formula & symmetry & functional & remark & result \\
\hline
SrHfIrAl & F$\bar{4}$3m & PET-MAD-S 1.6 (machine-learned potential) & - & unit-cell volume (16 atoms) 304.8 Å³; volume per atom 19.05 Å³ \\
ZnHg$_{5}$Se$_{4}$Te$_{2}$ & P3m1 & DFT-HSE06 & - & conventional cell volume (Z = 1) 365.5 Å³ \\
Bi2Te & P4/nmm & GFN1-xTB (tight binding) & - & unit-cell volume (Z = 2) 161.5 Å³ \\
pyrite-type RuS2 & Pa-3 & DFT-PBEsol & - & volume of the conventional unit cell 173.7 Å³; number of formula units Z 4 \\
LiNb$_{2}$Se$_{4}$ & P$\bar{3}$m1 & DFT-r2SCAN & - & unit cell volume (7 atoms) 141.8 Å³; volume per atom 20.26 Å³ \\
Ca$_{2}$Bi$_{2}$(PO$_{4}$)$_{3}$Cl & P1 & DFT-r2SCAN & - & volume of the unit cell 289.2 Å³; number of atoms in the cell 20 \\
LaInTe$_{2}$ & R3m & DFT-r2SCAN & - & unit cell volume (hexagonal axes, Z = 3) 458.4 Å³ \\
Hf$_{5}$Al & Cmmm & DFT-r2SCAN & - & conventional cell volume 251.9 Å³; number of atoms in the cell 12; volume per atom 21.00 Å³ \\
Ge4Sn3Se2Te5 & R3m & PET-OMat-S (machine-learned potential) & - & volume of the unit cell (hexagonal axes, 42 atoms) 1223 Å³ \\
Tb4GaSbS9 & Aea2 & r2SCAN+rVV10 & - & cell volume 2616 Å³; number of formula units Z 8; volume per atom 21.80 Å³ \\
Tl$_{5}$AuCl$_{4}$ & I4/m & r2SCAN+rVV10 & - & conventional cell volume (Z = 2) 606.4 Å³ \\
Li$_{3}$GaGeO$_{5}$ & Pna2$_{1}$ & DFT-r2SCAN & - & cell volume (Z = 4) 424.0 Å³ \\
Ba$_{2}$Se$_{3}$ & P$\bar{1}$ & DFT-HSE06 & - & unit cell volume (5 atoms) 170.6 Å³ \\
SrCaGe4O10 & P1 & rigid-ion Morse (force field) & doubtful & unit cell volume 193.9 Å³; number of formula units Z 1 \\
Lu4SiGeS2 & Cmmm & DFT-PBEsol & - & unit cell volume 330.7 Å³; number of formula units Z 2 \\
Ba$_{3}$Ti$_{2}$O$_{7}$ & I4/mmm & DFT-r2SCAN & - & volume of the conventional unit cell 342.2 Å³; number of atoms in the cell 24 \\